First-principles data

According to r2SCAN+U+rVV10, monoclinic Al2TiCl8 (C2/c, no. 15) has a total magnetic moment per atom of 0.00 μ_B/atom.
At the r2SCAN level, sinoite (Si2ON2) shows a peak center of the strongest Raman line of 185 1/cm, a percentage share of the strongest Raman line in the spectrum's area of 77, an absolute Raman scattering efficiency of the strongest line of 67 ×10⁻⁹ per cm per sr, a total Raman scattering efficiency of 87 ×10⁻⁹ per cm per sr and an average electronic dielectric constant of 3.19.
At the r2SCAN level, rhombohedral Ba6PdPt2Ag (R3, no. 146) shows a Ba 5p PDOS per atom integrated over occupied states of 6.0, a normalized first moment of the occupied Ba 5p projected density of states about EF of -14.11 eV, a Pd 4d PDOS per atom integrated over occupied states of 9.7, a normalized first moment of the occupied Pd 4d projected density of states about EF of -2.72 eV, a Pt 5d PDOS per atom integrated over occupied states of 9.5 and a normalized first moment of the occupied Pt 5d projected density of states about EF of -2.78 eV.
At the r2SCAN level, KBeAsO4 (I-4) shows a principal EFG component Vzz at the K site of 1.02 ×10²¹ V/m², an asymmetry parameter η of the K EFG tensor of 0.00, an absolute value of eQV_zz/h at the potassium nucleus of 1.48 MHz, a maximum potassium nuclear quadrupole resonance (NQR) frequency of 0.742 MHz, a principal EFG component Vzz at the Be site of 0.079 ×10²¹ V/m² and an asymmetry parameter η of the Be EFG tensor of 0.00.
At the r2SCAN+rVV10 level, rhombohedral Rb3NaCe3Se8 (R-3m, no. 166) shows an electron DOS effective mass of 47 m_e, a 300 K effective density of conduction-band states NC of 8e+21 cm^-3, an energy separation to the next conduction band of 0.00 eV, a hole effective mass of 3.6 m_e, a mdh* of 5.8 m_e and a NV (300 K) of 3.5e+20 cm^-3.
According to r2SCAN, orthorhombic K3TlP2O7 (C222_1, no. 20) has an energy above the ground-state hull of 13 meV/atom, a crystal binding energy relative to isolated atoms of 4.69 eV atom⁻¹, a crystal density of 3.75 g cm⁻³ and an E_form (SOC) of -2.268 eV atom⁻¹.
According to r2SCAN, Au4Al3 (I4/mmm) has a V/N of 16.5 Å^3/atom.
According to HSE06, sudburyite (PdSb) (P6_3/mmc, no. 194) has a computed energy band gap of 0.00 eV. Experimentally, it has a band gap of 0 eV (B8_1, a metal, no gap).